{"compound": "NbTa8", "space_group": "I4/mmm", "method": "r2SCAN meta-GGA", "volume of the conventional unit cell [Å³]": 325.9, "number of formula units Z": 2, "volume per atom [Å³]": 18.10}
{"compound": "HfCo2Al", "space_group": "I4/mmm", "method": "r2SCAN meta-GGA", "unit cell volume (Z = 2) [Å³]": 108.0}
{"compound": "Cd7Al", "space_group": "Fm-3m", "method": "r2SCAN+SOC", "volume of the conventional unit cell [Å³]": 677.3, "number of atoms in the cell": 32}
{"compound": "Al3InAs4", "space_group": "P-43m", "method": "GFN1-xTB (tight binding)", "cell volume [Å³]": 180.9, "number of formula units Z": 1}
{"compound": "CdSb", "space_group": "P63mc", "method": "DFT (PBE)", "cell volume [Å³]": 132.5, "number of atoms in the cell": 4, "volume per atom [Å³]": 33.12}
{"compound": "PdNiSi2", "space_group": "P2_1/m", "method": "PET-OMat-S (machine-learned potential)", "volume of the unit cell [Å³]": 109.2, "number of atoms in the cell": 8}
{"compound": "Bi3Al5O12", "space_group": "Ia-3d", "method": "HSE06 hybrid DFT", "conventional cell volume (160 atoms) [Å³]": 1838}
{"compound": "GaVO4", "space_group": "Cmcm", "method": "DFT (PBEsol)", "volume of the conventional unit cell (Z = 4) [Å³]": 275.9}
{"compound": "chalcopyrite AgGaSe2", "space_group": "I-42d", "method": "BLYP", "volume of the unit cell [Å³]": 440.0, "number of atoms in the cell": 16}
{"compound": "ZrTe2", "space_group": "P63mc", "method": "rVV10", "volume of the conventional unit cell [Å³]": 191.5, "number of formula units Z": 2, "volume per atom [Å³]": 31.92}
{"compound": "Ba2FeH6", "space_group": "Fm-3m", "method": "WC", "unit-cell volume (36 atoms) [Å³]": 471.4, "volume per atom [Å³]": 13.09}
{"compound": "GaAl3B2N6", "space_group": "Cm", "method": "PET-OMAD-S (machine-learned potential)", "cell volume V [Å³]": 234.8, "number of formula units Z": 2, "volume per atom [Å³]": 9.782}
{"compound": "Pb2FeTaO6", "space_group": "P4/mmm", "method": "DFT (PBEsol)", "remark": "not the ground state", "cell volume V [Å³]": 124.8, "number of atoms in the cell": 10, "volume per atom [Å³]": 12.48}
{"compound": "Mo3P", "space_group": "I-42m", "method": "DFT (PBE)", "unit cell volume (32 atoms) [Å³]": 467.8, "volume per atom [Å³]": 14.62}
{"compound": "LaTlSeTe", "space_group": "P-6m2", "method": "r2SCAN meta-GGA", "unit cell volume [Å³]": 282.3, "number of formula units Z": 2, "volume per atom [Å³]": 35.29}
{"compound": "CsNbB2O6", "space_group": "Pmn21", "method": "r2SCAN meta-GGA", "unit cell volume (Z = 2) [Å³]": 295.8}
{"compound": "YTaSe4", "space_group": "P-4m2", "method": "MACE-MPA-0 (machine-learned potential)", "remark": "doubtful", "volume of the conventional unit cell [Å³]": 142.7, "number of atoms in the cell": 6, "volume per atom [Å³]": 23.79}
{"compound": "ZrNi4Ag", "space_group": "F-43m", "method": "r2SCAN meta-GGA", "unit cell volume (24 atoms) [Å³]": 311.8, "volume per atom [Å³]": 12.99}
{"compound": "Co5O8", "space_group": "F-43m", "method": "r2SCAN meta-GGA", "volume of the unit cell (Z = 4) [Å³]": 503.9, "volume per atom [Å³]": 9.690}
{"compound": "ScSbO4", "space_group": "Pbcn", "method": "r2SCAN+rVV10", "unit cell volume [Å³]": 284.6, "number of atoms in the cell": 24}
{"compound": "rock salt VN", "space_group": "Fm-3m", "method": "DFT (PBE)", "unit cell volume (Z = 4) [Å³]": 69.93, "volume per atom [Å³]": 8.742}
{"compound": "Ta5Co", "space_group": "P2/m", "method": "r2SCAN meta-GGA", "cell volume V [Å³]": 101.3, "number of formula units Z": 1}
{"compound": "ordered ZnS0.5Te0.5", "space_group": "P3m1", "method": "MACE-MPA-0 (machine-learned potential)", "unit-cell volume [Å³]": 199.7, "number of atoms in the cell": 8}
{"compound": "BaPtSn3", "space_group": "Cmmm", "method": "r2SCAN+rVV10", "volume of the unit cell (20 atoms) [Å³]": 555.0}